Computed values

Task: estimate the r2SCAN+rVV10 result for InCuSiSe4 in I-4.
Answer: unit cell volume (Z = 2) 344.8 Å³

Task: estimate the r²SCAN result for hafnium monoxide in P-62m.
Answer: unit cell volume (6 atoms) 74.63 Å³

Q: What does MS2 give for zinc-blende SiGe?
A: The unit cell volume is 171.2 Å³ and the number of formula units Z is 4.

Task: estimate the LDA result for K2PdC2 in P-3m1.
Answer: unit cell volume (5 atoms) 111.7 Å³